Sc2SnGeO7 in Cm by rigid-ion Morse (force field) (remark: doubtful: it relaxed to a cell whose proportions differ from the given one's by over 8%) => largest normal-mode wavenumber at the simulation cell's Brillouin-zone center 969.9 cm^-1, alloy formation enthalpy from the C2/m parent compounds Sc2Ge2O7 and Sc2Sn2O7 -15.78 meV per atom
N2SiTi3 in P63/mmc, dilute O on the N site by r2SCAN (remark: with a chemical potential of -2.68 eV for the replaced atom) => solution energy relative to the elemental solute -4.05 eV
EuMgSi in Pnma by r2SCAN => computed bandgap energy 0.0 eV
Cu12Ga3Ge in Fmm2, ε_biax = +1% in the (100) plane by MACE-MPA-0 (machine-learned potential) => total energy per atom referenced to zero strain 1.604 meV per atom, mean biaxial stress (tension positive) 1.977 GPa
kaolinite Al2H4O9Si2 by r2SCAN+rVV10 => band-gap shift per unit pressure 38.9 meV/GPa, computed volumetric deformation potential of the energy gap -2.46 eV, computed V(∂Eg^dir/∂V) -3.17 eV, bulk modulus (K) 63.2 GPa; vs experimental value: bulk modulus = 47.9 GPa (kaolinite)
a-Si0.95Mg0.05O1.59N0.24 by r2SCAN+rVV10 (remark: a learned potential made the glass; the cells have voids; this method failed its lab check; its conductivities tend to be low) => κ at 300 K in the Allen-Feldman model 0.975 W/(m·K), thermal diffusivity D at T = 300 K 0.546 mm²/s
spinel MgS4Y2 in Fd-3m, vacancy on the S sublattice by r2SCAN with HSE06 band edges (remark: further charges may be stable) => number of unpaired electrons in the +2 charge state 0.00, number of unpaired electrons in the +1 charge state 1, number of unpaired electrons in the 0 charge state 0.00
C4H8MnN2O6 in C2/c by r2SCAN+U+rVV10 => electron effective mass m* 9.30 m_0
Al2Ba3O6 in I4/mmm by r2SCAN => harmonic mean of the directional hole effective masses 1.151 m_0, median of the energy distribution of optical transitions 10.05 eV
CuGeTa4 in P4/mcc by r2SCAN => g(EF) 0.79 per eV per atom
Ca3OSi in Pm-3m, mobile electrons by r2SCAN+SOC (remark: The undoped crystal's own electrons and holes change the coefficient by 10 μV/K or more up to 10¹⁸ per cm³ at 300 K, up to 10¹⁹ at 600 K and up to 10¹⁹ at 900 K, and the second set's often at heavier doping and lower temperature too. Those values, of which some even have their sign reversed, hang on the gap, and on giving electrons and holes the same relaxation time. r2SCAN usually makes a gap too narrow. HSE06 gives these bands a gap of 0.46 eV) => Seebeck coefficient at 900 K and a carrier concentration of 1e+18 cm⁻³ 32 μV K⁻¹, Seebeck coefficient at 900 K and a carrier concentration of 1e+19 cm⁻³ -65 μV K⁻¹, Seebeck coefficient at 900 K and a carrier concentration of 1e+20 cm⁻³ -140 μV K⁻¹
Al4GaMg in Cmmm by r2SCAN => CIELAB lightness L* 95, redness (a*) -1, b* value -2, CIELAB chroma 2
Ba2Nb2O10Te in Pbca by r2SCAN => magnetic moment per atom 0.0 μ_B/atom
CdSO4 in Cmcm by r2SCAN => mean static relative permittivity εs 8.9, average polar phonon energy 41 meV, average phonon energy 58 meV
In3La10Sb3 in P-62m by r2SCAN => g(EF) 0.61 per eV per atom
ordered PuBr0.5Cl1.5 in C2/m by r2SCAN+U => magnetic moment per atom 2.0 μ_B/atom